DFT-LDA gives Ir4In4AlB (C2/m) (remark: doubtful: it includes the strain energy of another functional's geometry) a mixing energy relative to Ir2In2B and Ir2In2Al in the Immm structure of -24.24 meV atom⁻¹.